Simulation summary

CsCl-type MgHo / PBE (remark: 4f moments left out) / total spin moment per formula unit 0.00 μB
Fe3Co2Ni7 (C2) / PBEsol (remark: another spin order may be lower) / total spin moment per formula unit 15.48 μB
intermetallic Fe5Pt2 (C2/m, #12) / PBE / total spin moment per formula unit 13.95 μB
Ca2CrReO6 (P21/c) / r²SCAN+U / total spin moment per formula unit 1.0 μB
rubidium chromium selenide (RbCrSe2) (R-3m, #166) / r2SCAN / total spin moment per formula unit 3.0 μB
CsKMoOF5 (Imm2) / PBEsol (remark: another spin order may be lower) / total spin moment per formula unit 1.00 μB
AgGaCl5 (I-4) / r²SCAN+rVV10 / total spin moment per formula unit 0.00 μB
Er4AgAl12 (Im-3m) / r2SCAN (remark: 4f moments left out) / total spin moment per formula unit 0.00 μB
intermetallic TiTaCo6 (P4/mmm, #123) / PBE (remark: another spin order may be lower) / total spin moment per formula unit 4.27 μB
TaZrNa3Si3O12 (Cc, #9) / r2SCAN / total spin moment per formula unit 0.00 μB
cesium protactinium phosphide (CsPaP2) (R-3m, #166) / r²SCAN+rVV10 / total spin moment per formula unit 0.00 μB
TlBO2 (P41, #76) / r2SCAN / total spin moment per formula unit 0.00 μB